Calculations on Sr$_{2}$Mg$_{3}$Rh$_{2}$ (C2/m) with DFT (r2SCAN) yield a volume of 24.1 Å³/atom.

With hybrid DFT (HSE06), we obtain for Mg on In's site in Y3InO6 (R-3) (site 3a at 0 0 0) a transition level (+/−) above E$_{v}$ of 0.75 eV and a transition level (+/−) below E$_{c}$ of 4.45 eV.

Calculations on Ti4RuS8 (C2/m) with DFT (r2SCAN) yield an elastic modulus c$_{46}$ of -5.9 GPa.

Calculations on the KLaTe$_{2}$(0001)/rhombohedral Al$_{2}$O$_{3}$(0001) interface with r²SCAN+rVV10 yield an interface separation energy of 0.829 J m⁻², a closest atomic contact across the interface of 2.45 Å and an interface dipole potential step ΔV of -2.10 eV.

With DFT (r2SCAN), we obtain for Y$_{3}$MgIr$_{2}$ (P4/mmm) a real part of the dielectric function at 633 nm of -3.4 and an absorptive part ε$_{2}$ of the complex permittivity for 633 nm light of 9.9.

With DFT (r2SCAN), we obtain for KVP$_{2}$S$_{7}$ (C2) (temp. 300 K) a phonon frequency below which 50% of the heat is carried for a grain size of 100 nm of 63 1/cm and a phonon frequency below which 90% of the heat is carried for a grain size of 100 nm of 264 1/cm.

Calculations on C30H24Cl6N4O8Zn2 (P-1) with r²SCAN+rVV10 yield an average N Bader charge of -1.33 e, an average H Bader charge of 0.08 e, an average Zn Bader charge of 1.39 e, an average C Bader charge of 0.40 e, an average O Bader charge of -1.26 e and an average Cl Bader charge of -0.24 e.

Calculations on BaLa (P4/nmm) with DFT (r2SCAN) yield a plasma frequency ω$_{p}$ of 2.63 eV, a v$_{F}$,rms of 3.29 ×10⁵ m/s, an interconnect figure of merit ρλ of 25.1 ×10⁻¹⁶ Ω m², a lowest Drude plasma frequency of 2.15 eV, a ħω_p (max) of 2.84 eV and a ρλ product along the best axis of 21.8 ×10⁻¹⁶ Ω m².

Calculations on lithium barium orthosilicate (P6$_{3}$cm) with DFT (r2SCAN) yield a Ba-site V$_{zz}$ of -19.3 ×10²¹ V/m², an EFG asymmetry (Ba) of 0.75, a magnitude of C$_{Q}$(Ba) of 110 MHz and a highest-frequency Ba NQR line of 60.2 MHz.

With DFT (r2SCAN), we obtain for RhSnF$_{6}$ (P-1) an enthalpy of formation of -2.19 eV per atom.

With r²SCAN+rVV10, we obtain for Ca$_{2}$Ga$_{2}$O$_{2}$Se$_{3}$ (P-3m1) a convex hull distance ΔE$_{hull}$ of 70 meV atom⁻¹, an atomisation energy per atom of 4.59 eV per atom and a ρ of 4.35 g/cm^3.

With r²SCAN+U, we obtain for NaCr$_{3}$O$_{8}$ (C2/m) an rms displacement of Na along the a axis at 298 K of 0.147 Å, a root-mean-square displacement of sodium atoms along b at 298 K of 0.156 Å, a 298 K rms displacement ⟨u_c²⟩^(1/2) of sodium atoms of 0.107 Å, an rms displacement of Cr along the a axis at 298 K of 0.082 Å, a root-mean-square displacement of chromium atoms along b at 298 K of 0.073 Å and a 298 K rms displacement ⟨u_c²⟩^(1/2) of chromium atoms of 0.088 Å.

With DFT (r2SCAN), we obtain for Sc$_{2}$InGaN$_{4}$ (Amm2) a static dielectric constant ε$_{0}$ of 11.9.

With DFT (r2SCAN), we obtain for Zr$_{4}$Ti$_{3}$NbGe$_{4}$ (I-42m) an enthalpy of formation of -0.81 eV per atom.

Calculations on the N-P pair (N$_{\mathrm{Te}}$–P$_{\mathrm{Te}}$) in cubic zinc telluride with DFT (r2SCAN) yield a binding energy E$_{b}$ (positive if bound) for N$_{\mathrm{Te}}^{-}$ + P$_{\mathrm{Te}}^{-}$ ⇌ (N$_{\mathrm{Te}}$-P$_{\mathrm{Te}}$)$^{2-}$ of -0.41 eV.

Calculations on a configurationally random alloy of Cu$_{2}$CdSiSeS$_{3}$ (Pmn2$_{1}$) with DFT (r2SCAN) yield a volume of 19.9 Å³/atom.

Calculations on HfZr$_{2}$Pt$_{4}$Sb$_{4}$ (I-42m) with r²SCAN+SOC (remark: The undoped crystal's own electrons and holes change the coefficient by 10 μV/K or more up to 10¹⁸ per cm³ at 900 K, and the second set's often at heavier doping and lower temperature too. Those values hang on the gap, and on giving electrons and holes the same relaxation time. HSE06 gives these bands a gap of 1.15 eV) yield a σ$_{a}$/τ (undoped, 600 K) of 0.00062 ×10¹⁸ per Ω m s, a σ$_{a}$/τ (undoped, 900 K) of 0.025 ×10¹⁸ per Ω m s, an undoped electrical conductivity over relaxation time along the c axis at 600 K of 0.00034 ×10¹⁸ per Ω m s and an undoped electrical conductivity over relaxation time along the c axis at 900 K of 0.017 ×10¹⁸ per Ω m s.

Calculations on Tl$_{3}$NbSe$_{2}$S$_{2}$ (Fmm2) with r²SCAN shifted to the HSE06 gap+SOC yield a static index of refraction (electronic only) of 2.81, an ε$_{inf}$ of 7.89, a refractive index n (λ = 589 nm) of 3.20, a zero-frequency electronic birefringence Δn(0) of 0.017, a birefringence Δn at 589 nm of 0.046 and a direct optical absorption onset E$_{onset}$ at 1 μm⁻¹ of 2.45 eV.

With hybrid DFT (HSE06), we obtain for SrLa$_{2}$Mn$_{2}$O$_{7}$ (I4/mmm) a theoretical E$_{g}$ (one spin channel) of 4.74 eV.

With DFT (r2SCAN), we obtain for a random alloy of Al2.533Sb1.467C3 (R-3m) (remark: The cell didn't keep the structure that is given, since its atoms moved up to 1.2 Å from their sites, so its values are those of a distorted form) a heat of mixing of 68.1 meV atom⁻¹, a regular-solution coefficient of the mixing energy of 0.513 eV per shared site, a ρ of 4.59 g/cm^3 and an excess volume relative to Vegard's law of 2.4 %.

With r²SCAN+SOC, we obtain for n-type conduction in molybdenum sulfide selenide (P-3m1) (remark: The undoped crystal's own electrons and holes change the coefficient by 10 μV/K or more up to 10¹⁹ per cm³ at 900 K, and the second set's often at heavier doping and lower temperature too. Those values hang on the gap, and on giving electrons and holes the same relaxation time. r2SCAN usually makes a gap too narrow. HSE06 gives these bands a gap of 1.29 eV) a Seebeck coefficient S at T = 300 K and doping concentration 1e+18 cm⁻³ of -647 uV/K, a Seebeck coefficient S at T = 300 K and doping concentration 1e+19 cm⁻³ of -450 uV/K, a Seebeck coefficient S at T = 300 K and doping concentration 1e+20 cm⁻³ of -260 uV/K and a Seebeck coefficient S at T = 300 K and doping concentration 1e+21 cm⁻³ of -101 uV/K.

With r²SCAN+U, we obtain for SrCu$_{3}$O$_{4}$ (Pm-3n) a ρ of 6.20 g/cm^3 and an energy above the lowest-energy combination of other phases of 68 meV atom⁻¹.

With r²SCAN+rVV10, we obtain for Cs$_{3}$Ca$_{2}$NpSe$_{6}$ (C2/m) an average Cs Bader charge of 0.77 e, an average Ca Bader charge of 1.50 e, an average Np Bader charge of 1.92 e and an average Se Bader charge of -1.21 e.

Calculations on Mg$_{2}$VN$_{3}$ (Cmc2$_{1}$) with DD-r²SCANH yield a DD-r²SCANH E$_{g}$(min. direct) − E$_{g}$(fundamental) of 0.36 eV.